With PBE, we obtain for Nb3Te5Se (Cm) a unit-cell volume (18 atoms) of 454.7 Å³ and a volume per atom of 25.26 Å³.
Calculations on VCr2Si6 (Immm) with PBE yield a conventional cell volume of 220.0 Å³ and a number of atoms in the cell of 18.